DFT results

NiCoHfSi2 [C2] by GGA-PBE -> unit cell volume (Z = 6) 407.0 Å³
MgRh3CaSr [R3m] by PET-OMat-S (machine-learned potential) -> unit-cell volume (hexagonal axes) 356.5 Å³, number of formula units Z 3
Zr2Be3Si [P6/mmm] by r²SCAN -> unit cell volume 169.0 Å³, number of atoms in the cell 12, volume per atom 14.08 Å³
TiCaCl5 [C2/c] by r2SCAN+D3(BJ) -> volume of the conventional unit cell 725.6 Å³, number of atoms in the cell 28
CuGd3O6 [P-1] by r²SCAN -> conventional cell volume 133.6 Å³, number of formula units Z 1, volume per atom 13.36 Å³
ordered Ta2Mo0.5W2.5 [P4/mmm] by MS1 -> cell volume (10 atoms) 163.1 Å³, volume per atom 16.31 Å³
TiZr3N [Pm-3m] by r²SCAN -> cell volume (5 atoms) 90.93 Å³, volume per atom 18.19 Å³
Al4Fe3Mn [P4/mmm] by r²SCAN -> volume of the unit cell (Z = 1) 104.3 Å³
NiLaB [P21/c] by r²SCAN -> volume of the conventional unit cell 204.7 Å³, number of formula units Z 4
InCuCd2S4 [I-42m] by r²SCAN -> conventional cell volume (Z = 2) 371.6 Å³
Ti2Fe2Co2SnGe [P-4m2] by r²SCAN -> cell volume V 105.0 Å³, number of atoms in the cell 8, volume per atom 13.13 Å³
As2FeAlO6 [R3m] by GGA-PBEsol -> cell volume (hexagonal axes, Z = 3) 362.7 Å³